First-principles data

At the r2SCAN meta-GGA level, CuZn2ScS4 (R3m, #160) shows a total spin moment of 0.00 μB/formula unit. According to HSE06+D3, BaIn2Te4 (Cccm, #66) has a total spin moment of 0.00 μB/formula unit. According to r2SCAN meta-GGA, KGd(CO3)2 (C2/c, #15) has a total spin moment of 0.00 μB/formula unit. At the r2SCAN meta-GGA level, Mn4FeIr (P4/mmm, #123) shows a total spin moment of 1.30 μB/formula unit. According to r2SCAN meta-GGA, Sr2Au3As (Imm2, #44) has a total spin moment of 0.00 μB/formula unit. At the r2SCAN meta-GGA level, ScNiC2 (P4/nmm, #129) shows a total spin moment of 0.00 μB/formula unit. At the HSE06 hybrid DFT level, La3ThO5N (P-3m1, #164) shows a total spin moment of 0.00 μB/formula unit. According to r2SCAN meta-GGA, Sc4Rh3Ir (Im-3m) has a total spin moment of 0.00 μB/formula unit. According to r2SCAN meta-GGA, RuReO4 (Pc, #7) has a total spin moment of 0.00 μB/formula unit. According to DFT (PBEsol), ZrTi3Re4 (Im-3m, #229) has a total spin moment of 0.00 μB/formula unit. At the r2SCAN meta-GGA level, In5S5Cl (P21/m, #11) shows a total spin moment of 0.00 μB/formula unit. At the r2SCAN meta-GGA level, HoPdAl (P-62m) (remark: 4f moments left out) shows a total spin moment of 0.00 μB/formula unit. According to DFT (PBEsol), TiNb5W2Co4 (I4/mmm) (remark: another spin order may be lower) has a total spin moment of 1.40 μB/formula unit. According to DFT (PBE), MgAg4Ga4 (R3c) has a total spin moment of 0.00 μB/formula unit. At the r2SCAN meta-GGA level, Mg2Nb2O7 (P21/c, #14) shows a total spin moment of 0.00 μB/formula unit. According to r²SCAN+rVV10, ScCr3Te6 (P-31c) has a total spin moment of 9.04 μB/formula unit.